DFT (r2SCAN) gives orthorhombic CuPd<sub>5</sub>Ti<sub>6</sub> (space group Immm, orthorhombic) a maximum spin moment within an atomic sphere of 0.65 μ_B and an energy of the lowest competing magnetic order relative to the lowest altermagnetic order of -18 meV per magnetic atom.

r²SCAN+U gives rhombohedral V<sub>2</sub>In<sub>3</sub>F<sub>9</sub> (space group R-3c, rhombohedral) a maximum spin moment within an atomic sphere of 1.50 μ_B, an average spin splitting in the highest 1 eV of occupied states of 0.005 eV, a mean spin splitting ⟨ΔE<sub>s</sub>⟩ of the empty bands (lowest 1 eV) of 0.00 eV and an energy of the lowest competing magnetic order relative to the lowest altermagnetic order of 0.0 meV per magnetic atom.

DFT (r2SCAN) gives orthorhombic PaSr<sub>2</sub>O<sub>4</sub> (space group Pbam, orthorhombic) a maximum spin moment within an atomic sphere of 0.65 μ_B and an energy of the lowest competing magnetic order relative to the lowest altermagnetic order of -6.3 meV per magnetic atom.

DFT (r2SCAN) gives monoclinic Tc<sub>2</sub>La<sub>3</sub>O<sub>10</sub> (space group C2/m, monoclinic) a maximum spin moment within an atomic sphere of 0.21 μ_B.

DFT (r2SCAN) gives orthorhombic Ga<sub>8</sub>Co<sub>3</sub>Y<sub>3</sub> (space group Immm, orthorhombic) a maximum spin moment within an atomic sphere of 1.74 μ_B.

DFT (r2SCAN) gives Sc2PuS4 (space group Cmcm) a maximum spin moment within an atomic sphere of 5.00 μ_B.

r²SCAN+rVV10 gives monoclinic Y<sub>4</sub>PS (space group C2/m, monoclinic) a maximum spin moment within an atomic sphere of 0.11 μ_B.

DFT (r2SCAN) gives tetragonal Ir<sub>5</sub>Mn<sub>2</sub>GeB<sub>2</sub> (space group P4/mbm, tetragonal) a maximum spin moment within an atomic sphere of 4.10 μ_B and an energy of the lowest competing magnetic order relative to the lowest altermagnetic order of -60 meV per magnetic atom.

DFT (r2SCAN) gives hexagonal VTa<sub>2</sub>B<sub>6</sub> (space group P6/mmm, hexagonal) a maximum spin moment within an atomic sphere of 0.43 μ_B.

DFT (r2SCAN) predicts that tetragonal RuRb<sub>4</sub>O<sub>4</sub> (space group I4/m, tetragonal) has a maximum spin moment within an atomic sphere of 1.00 μ_B.

r²SCAN+rVV10 gives tetragonal C<sub>8</sub>H<sub>24</sub>Ge<sub>4</sub>MnN<sub>2</sub>S<sub>10</sub> (space group I-4, tetragonal) a maximum spin moment within an atomic sphere of 4.21 μ_B.

DFT (r2SCAN) gives orthorhombic Al<sub>6</sub>Rh<sub>5</sub>Fe (space group Immm, orthorhombic) a maximum spin moment within an atomic sphere of 0.51 μ_B.

r²SCAN+U gives hexagonal calcium manganite (space group P6<sub>3</sub>22, hexagonal) a maximum spin moment within an atomic sphere of 2.56 μ_B, an average spin splitting in the highest 1 eV of occupied states of 0.016 eV, a mean spin splitting ⟨ΔE<sub>s</sub>⟩ of the empty bands (lowest 1 eV) of 0.031 eV and an energy of the lowest competing magnetic order relative to the lowest altermagnetic order of 0.3 meV per magnetic atom. As measured, CaMnO3 (orthorhombic perovskite, Pnma) has an ordered moment of 2.75 μB (for Mn).

DFT (r2SCAN) gives orthorhombic Ga<sub>2</sub>Zn<sub>2</sub>Ti<sub>3</sub> (space group Cmmm, orthorhombic) a maximum spin moment within an atomic sphere of 0.75 μ_B.

r²SCAN+rVV10 predicts that orthorhombic CrInSe<sub>3</sub> (space group Pnma, orthorhombic) has a maximum spin moment within an atomic sphere of 2.94 μ_B, an average spin splitting in the highest 1 eV of occupied states of 0.020 eV, a mean spin splitting ⟨ΔE<sub>s</sub>⟩ of the empty bands (lowest 1 eV) of 0.009 eV and an energy of the lowest competing magnetic order relative to the lowest altermagnetic order of 2.1 meV per magnetic atom.

r²SCAN+U gives monoclinic CoZnSi<sub>2</sub>O<sub>6</sub> (space group C2/c, monoclinic) a maximum spin moment within an atomic sphere of 2.62 μ_B.

DFT (r2SCAN) gives monoclinic RhLa<sub>3</sub>Si<sub>3</sub> (space group C2/m, monoclinic) a maximum spin moment within an atomic sphere of 0.19 μ_B.

DFT (r2SCAN) gives tetragonal PdEuGe<sub>3</sub> (space group I4mm, tetragonal) a maximum spin moment within an atomic sphere of 6.82 μ_B.

DFT (r2SCAN) gives orthorhombic Sn<sub>7</sub>Mn<sub>2</sub>La<sub>3</sub> (space group Cmmm, orthorhombic) a maximum spin moment within an atomic sphere of 3.54 μ_B.

DFT (r2SCAN) predicts that MoMn3Ga2C2 (space group P3m1) has a maximum spin moment within an atomic sphere of 2.39 μ_B.

DFT (r2SCAN) gives tetragonal Co<sub>8</sub>BaP<sub>4</sub> (space group I4/m, tetragonal) a maximum spin moment within an atomic sphere of 1.05 μ_B and an energy of the lowest competing magnetic order relative to the lowest altermagnetic order of -30 meV per magnetic atom.

r²SCAN+U predicts that alluaudite-like NaCo3(HPO4)2(PO4) has a maximum spin moment within an atomic sphere of 2.67 μ_B, an average spin splitting in the highest 1 eV of occupied states of 0.017 eV, a mean spin splitting ⟨ΔE<sub>s</sub>⟩ of the empty bands (lowest 1 eV) of 0.001 eV and an energy of the lowest competing magnetic order relative to the lowest altermagnetic order of 0.0 meV per magnetic atom.

r²SCAN+U predicts that Cs4NpO5 (space group I4) has a maximum spin moment within an atomic sphere of 1.01 μ_B.

DFT (r2SCAN) gives orthorhombic NpBa<sub>3</sub>N<sub>4</sub> (space group Pmn2<sub>1</sub>, orthorhombic) a maximum spin moment within an atomic sphere of 1.01 μ_B and an energy of the lowest competing magnetic order relative to the lowest altermagnetic order of -8.7 meV per magnetic atom.